First-principles data

Compound; Functional; Remark; Hole barrier from InSb into HgCdTe₂ [eV]; Electron barrier from HgCdTe₂ into InSb [eV]
indium antimonide (100) on top of HgCdTe₂(001) [zincblende (100)]; r²SCAN+rVV10; not checked against measurements; 0.17; 0.00